Computed values

DFT-r2SCAN run on YTi2Ni9 (space group No. 123) finished: Im ε_inter at ħω = 0.5 eV = 7.6, Im ε_inter at ħω = 0.75 eV = 9.8, Im ε_inter at ħω = 1 eV = 23, Im ε_inter at ħω = 1.25 eV = 44, Im ε_inter at ħω = 1.5 eV = 43, Im ε_inter at ħω = 2 eV = 41
DFT-r2SCAN run on Ti6InC (space group No. 148) finished: plasma energy ħω_p = 1.94 eV, vF,rms = 1.89 ×10⁵ m/s, bulk resistivity × electron mean free path = 26.8 ×10⁻¹⁶ Ω m², lowest plasma frequency ωp = 1.85 eV, maximum Drude plasma frequency = 2.09 eV, resistivity scaling figure of merit ρλ for the best axis = 24.2 ×10⁻¹⁶ Ω m²
DFT-r2SCAN run on Li4Pd3Ga (space group Im-3m) finished: magnetic moment per atom = 0.00 Bohr magnetons per atom
HSE06 with spin–orbit coupling run on Ca2Sb2S5 (space group P21/c), electrons finished: S (300 K, doping 1e+18 cm⁻³) = -545 uV/K, S (300 K, doping 1e+19 cm⁻³) = -347 uV/K, S (300 K, doping 1e+20 cm⁻³) = -156 uV/K, S (300 K, doping 1e+21 cm⁻³) = -11 uV/K
r²SCAN with spin–orbit coupling run on C12H8Ag3N3O7 (space group No. 2) finished: hole-band spin splitting = 0.00 meV, k-linear spin-splitting coefficient of the valence band = 0.00 eV Å, spin-splitting energy ΔE (CB) = 0.00 meV, coefficient α of the linear-in-k spin splitting in the conduction band = 0.00 eV Å
r²SCAN+rVV10 run on WP2(010)/MgB2(0001) interface, fit 2 finished: minimum distance across the interface d_min = 1.85 Å, contact potential Vc = -0.983 eV
DFT-HSE06 run on bismuth sesquioxide (space group No. 220) finished: smallest HSE06 direct gap between the first and second conduction bands near the band edge (up to 5 eV) = 0.01 eV
DFT-r2SCAN run on Nb4O5 (space group P42/nmc) finished: average partial charge on niobium by Bader partitioning = 1.62 e, average partial charge on oxygen by Bader partitioning = -1.29 e
r²SCAN+rVV10 run on CoTe (space group P4/nmm), sheet, 2 layers finished: cleaving energy = 0.57 J/m^2
r²SCAN+rVV10 run on LaAuSe (space group No. 129) finished: principal EFG component Vzz at the Se site = -2.64 ×10²¹ V/m², η of the EFG at Se = 0.00
r²SCAN+U run on AgPdCrO4 (space group Imma) finished: site-averaged Cr spin moment (incl. induced contributions) = 3 μ_B
r²SCAN+U run on In3CrF6 (space group R-3) finished: F_vib(50 K) = 37 meV per atom, F_vib(100 K) = 31 meV per atom, F_vib(200 K) = 9 meV per atom, F_vib(298 K) = -22 meV per atom, F_vib(600 K) = -160 meV per atom, F_vib(1000 K) = -402 meV per atom
DFT-r2SCAN run on LaCuGe (space group No. 194) finished: magnitude of the Cu quadrupole coupling constant = 48.0 MHz, highest NQR transition frequency for Cu = 24.0 MHz, principal EFG component Vzz at the Ge site = -2.78 ×10²¹ V/m², η of the EFG at Ge = 0.00, magnitude of the Ge quadrupole coupling constant = 13.2 MHz, highest NQR transition frequency for Ge = 2.20 MHz
RPA on RPBE's orbitals, for r²SCAN+rVV10's lowest face run on ordered Hf0.75Zr0.25C (space group No. 221) finished: surface formation energy calculated within the random-phase approximation (RPA) = 2.09 J/m^2
DFT-r2SCAN run on amorphous Fe79B14Si7 (remark: a learned potential made the glass) finished: harmonic specific heat at 500 K = 0.496 J/(g K), harmonic specific heat at 600 K = 0.504 J/(g K)
DFT-r2SCAN run on Mg2Pd5As2 (space group No. 123) finished: modulus of rigidity = 12.3 GPa, E = 35.6 GPa, negative ratio of transverse to axial strain = 0.45, density = 8.11 g/cm^3, bulk modulus B = 102 GPa, universal anisotropy index (5G_V/GR + KV/KR − 6) = 5.9